First-principles data

At the r2SCAN+rVV10 level, Rb3Bi3NpS8 (space group R-3m) shows a mean atomic volume of 29.9 A^3/atom.

According to r2SCAN, VFeZn2 (space group I4/mmm) has a shear modulus G of 59.5 GPa, a modulus of elasticity of 152 GPa, a transverse contraction ratio of 0.28, a D_calc of 7.49 g/cm³, a bulk modulus (K) of 114 GPa and a universal anisotropic index of 4.1.

At the r2SCAN level, TiCr2Co9 (space group R3m) shows a 3d orbital population per Ti atom (occupied states) of 3.0, an occupied Ti 3d band centre relative to E_F of -2.65 eV, a 3d orbital population per Cr atom (occupied states) of 5.0, an occupied Cr 3d band centre relative to E_F of -2.82 eV, a 3d orbital population per Co atom (occupied states) of 7.8 and an occupied Co 3d band centre relative to E_F of -2.51 eV.

At the r2SCAN level, TaCrC (space group Pmmn) shows a mean atomic volume of 12.3 A^3/atom.

At the r2SCAN+rVV10 level, silicon-carbon-hydrogen glass (31 at.% Si, 51 at.% C and 18 at.% H, 2.512 g/cm3) (remark: a learned potential made the glass; this method failed its lab check; its conductivities tend to be low) shows a thermal conductivity at 600 K from Allen-Feldman theory of 1.30 W/mK.

At the r2SCAN level, the dilute limit of Mg doping in D022 titanium trialuminide (remark: it replaces Ti; with a chemical potential of -1.72 eV for the replaced atom) shows a solution energy referenced to the solute's elemental chemical potential of 0.44 eV.

At the r2SCAN level, La3CoC4 (space group C2/m) shows an enthalpy of formation of -0.31 eV per atom.

At the r2SCAN+D3 level, Cu3CdTi4O12 (space group Im-3) shows an enthalpy of formation of -2.35 eV per atom.

At the r2SCAN level, BeGaBO4 (space group R-3) shows a mean atomic volume of 8.8 A^3/atom.

At the a dielectric-dependent hybrid + SOC level, a LaGaxSc1−xO3 (x = 0.25)/BaxSr1−xHfO3 (x = 0.5) heterostructure, (001) orientation, at the in-plane lattice constant of Ba0.5Sr0.5HfO3 shows a valence band offset E_v(first layer) − E_v(second layer) of 0.470 eV, a calculated bandgap of the first layer of 6.218 eV and a calculated bandgap of the second layer of 6.000 eV.

According to r2SCAN, Y5Co2Ag (space group I4/mcm) has a magnetisation μ_0M of 0.006 T and a P(E_F) of -7 %.

At the r2SCAN level, IrPS (space group Pca21) shows a nearest-neighbour P–S distance of 2.18 angstrom and a nearest-neighbour Ir–P distance of 2.33 angstrom.

According to r2SCAN, Cr6AlSi (space group Pm-3) has a CIELAB lightness L* of 79, a redness (a*) of 2, a CIE b* of -2 and a CIELAB chroma of 2.

According to r2SCAN, CdHg4Se5 (space group I-4) has a mean atomic volume of 29.4 A^3/atom.

According to r2SCAN with HSE06 band edges, rubidium on the terbium site in Rb2TbYO4 (space group P-3m1) (remark: further charges may be stable) has a zero-phonon line for electron capture in charge state -1 of 3.38 eV, a Franck–Condon shift for electron capture at charge -1 of 0.91 eV, a mean phonon energy ħω for electron capture at q = -1 of 36 meV, a lower-bound estimate of the Huang–Rhys parameter S for electron trapping in charge state -1 of 24.9, a classical ΔE_b for nonradiative electron capture at charge -1 of 1.69 eV and a vertical emission energy for radiative electron capture by the -1 state of 2.47 eV.

According to revTPSS, LaScWO6 (space group P312) has a calculated lowest direct band-gap energy E_dir of 3.550 eV.

According to r2SCAN with HSE06 band edges, La on Sr's site in Sr2YTaO6 (space group P21/c) (remark: further charges may be stable) has a (+/0) defect level above the top of the valence band of 4.93 eV and a (+/0) defect level below the bottom of the conduction band of 0.54 eV.

At the HSE06 level, Y3Al3V2O12 (space group Ia-3d) (remark: the magnetic order is undecided) shows a maximum local magnetic moment of 1.56 μ_B, a magnetisation μ_0M of 0.21 T and an energy of the lowest non-ferromagnetic order relative to the ferromagnetic state of 0.0 meV per magnetic atom.

According to r2SCAN, Zr2RuPdSb2 (space group I-42d) (T/K = 300) has a cubic anharmonic force as a percentage of the harmonic force at classical thermal displacements of 13, a percentage share of four-phonon interactions in the scattering of heat-conducting phonons of 4 and a Wigner coherence term as a percentage of total κ_L of 3.

According to r2SCAN+rVV10, Ba2BiSbO6(0001) [R-3]/tungsten disulfide (0001) [P63/mmc] has a separation work of 0.276 J/m2, a shortest interatomic distance across the interface of 3.20 angstrom and an interface dipole of -0.102 eV.

At the HSE06 + SOC level, RbAuBr3 (space group C2/m) shows an intrinsic Seebeck coefficient along the direction of highest electrical conductivity at 600 K of -349 μV K⁻¹, an intrinsic Seebeck coefficient along the direction of highest electrical conductivity at 900 K of -212 μV K⁻¹, an intrinsic Seebeck coefficient along the second most conductive axis at 600 K of 104 μV K⁻¹, an intrinsic Seebeck coefficient along the second most conductive axis at 900 K of 47 μV K⁻¹, a thermoelectric power of the undoped crystal along its least conducting principal axis at 600 K of 838 μV K⁻¹ and a thermoelectric power of the undoped crystal along its least conducting principal axis at 900 K of 634 μV K⁻¹.

According to r2SCAN, Sc4AgInGa2 (space group R-3m) has a Sc 3d partial density of states at the Fermi level per eV per Sc atom of 1.13, an Ag 4d partial density of states at the Fermi level per eV per Ag atom of 0.16, an In 5s partial density of states at the Fermi level per eV per In atom of 0.024, an In 5p partial density of states at the Fermi level per eV per In atom of 0.35, a Ga 4s partial density of states at the Fermi level per eV per Ga atom of 0.023 and a Ga 4p partial density of states at the Fermi level per eV per Ga atom of 0.19.

At the r2SCAN+rVV10 level, Ta0.44Zr0.33Al0.23O2.1 glass (remark: a learned potential made the glass) shows a material density of 6.30 g/cm³.

At the r2SCAN level, O-form phosphorus pentoxide (T/K = 600) shows a median group velocity of heat-carrying phonons of 2.7 km/s.